Simulation summary

AM05 gives TaRuCoNi intermetallic (Pmmm) a density of electronic states g(E) within roughly 0.2 eV on either side of the Fermi level of 0.934 states/eV per atom, a Fermi-surface average of v_F of 2.853 10⁵ m/s, a spin polarization P close to the Fermi level of -0.48 % and a maximum local spin moment of 0.599 μ_B.
r2SCAN meta-GGA predicts that Ru2TiGa intermetallic (P4/mmm) has a B_0 of 230 GPa.
r²SCAN+rVV10 predicts that Rb2HoYSe4 (P2/m) has a Rb 4p PDOS per atom integrated over occupied states of 6.0, an occupied Rb 4p band center relative to the valence band maximum of -10.52 eV, a Ho 5d PDOS per atom integrated over occupied states of 1.8, an Y 4d PDOS per atom integrated over occupied states of 1.7, a Se 4p PDOS per atom integrated over occupied states of 4.9 and an occupied Se 4p band center relative to the valence band maximum of -1.55 eV.
HSE06 hybrid DFT gives the La–Lu complex (La_Hf–Lu_Hf) in monoclinic hafnium oxide (P21/c) a metastable double acceptor level (-1/-2) above E_v of 1.07 eV and a metastable double acceptor level (-1/-2) below E_c of 4.62 eV.
r2SCAN meta-GGA gives Ba2BN2Cl (I4132) an elastic constant C11 of 76.9 GPa, an elastic constant C12 of 37.0 GPa and an elastic constant C44 of 12.4 GPa.
r²SCAN+rVV10 gives Eu3As2S8(0001) surface (R-3c) (outermost layer As, subsurface 3 S, from the bulk band edges) a surface ionization energy of 5.43 eV.
r²SCAN+rVV10 predicts that the cubic Ag(110)/tetragonal AlInP2(100) [zincblende (110)] interface has a shortest film–substrate distance of 2.49 Å and an interface dipole Δ of -0.61 eV.
r2SCAN meta-GGA predicts that LaNi2Ga intermetallic (Pmmn) (remark: metallic, and in good metals electrons carry most of the heat) has a bulk-to-shear modulus ratio of 4.01, a speed of longitudinal sound waves of 3.95 km/s, a sound velocity v_T (shear mode) of 1.71 km/s, an average elastic wave velocity v_m of 1.93 km/s, a θ_Debye of 218 K and a glass limit of κ_lat of 0.59 W m-1 K-1.
r²SCAN with independent particles and HSE06's gap, at 470 nm predicts that Rb2HfO3 (P21) (gap: HSE06, wavelength: 470, thickness: 500) has a real part of the refractive index at 470 nm (provided the direct gap exceeds the photon energy) of 1.72 and a birefringence Δn at 470 nm for a photon energy below the direct gap of 0.032.
r2SCAN meta-GGA predicts that Ca2Ir4CuGe3 (P-4m2) has a zz component of the Ca electric-field-gradient tensor in its principal axis system of 0.88 ×10²¹ V/m², a η of the EFG at Ca of 0.38, an absolute value of the nuclear quadrupole coupling constant of calcium of 0.871 MHz, a maximum calcium nuclear quadrupole resonance (NQR) frequency of 0.184 MHz, a zz component of the Cu electric-field-gradient tensor in its principal axis system of -1.85 ×10²¹ V/m² and a η of the EFG at Cu of 0.00.
r²SCAN with HSE06 band edges gives interstitial H in HfNb3O6 (R-3) (in the growth that favours it most) a defect formation enthalpy with the Fermi energy at midgap of 0.51 eV.
r²SCAN+rVV10 predicts that the 2D heterostructure ZrSSe/Mo0.75W0.25Te2 (remark: unreliable, as it has next to no gap) has an interlayer adhesion energy of 15.8 meV/Å², a vdW gap width of 3.65 Å and an interface dipole Δ of 0.225 eV.
r2SCAN meta-GGA gives zirconium silicon selenide (ZrSiSe) (P4/nmm) a B_0 of 81 GPa. Experiment gives it a bulk modulus of 80 GPa (tetragonal P4/nmm, 298 K, Birch-Murnaghan fit, B0' = 16, high-pressure synchrotron XRD).
r²SCAN and r²SCAN+rVV10 gives mercury cadmium sulfide (HgCd2S3) (Cc) an index of refraction for b-polarized light of 2.552, a refractive index n for polarisation along θ = 79° from z, φ = 0° from x of 2.556 and a refractive index n for polarisation along θ = 11° from z, φ = 180° from x of 2.568.
mBEEF predicts that delta′-niobium nitride (P63/mmc) (+0.5% biaxial strain parallel to (11-20)) has a density of electronic states g(E) within roughly 0.2 eV on either side of the Fermi level of 0.191 states/eV per atom, a Fermi-surface average of v_F of 4.468 10⁵ m/s, an E_strained − E_unstrained of 2.770 meV atom⁻¹ and an average in-plane normal stress (+ tensile, − compressive) of 3.412 GPa.
r2SCAN meta-GGA gives barium copper oxide (Ba2CuO3) (Immm) (+3.6% biaxial strain in (001), no Poisson relaxation) a density of electronic states g(E) within roughly 0.2 eV on either side of the Fermi level of 0.121 states/eV per atom, an E_strained − E_unstrained of 23.46 meV atom⁻¹ and an average in-plane normal stress (+ tensile, − compressive) of 5.920 GPa.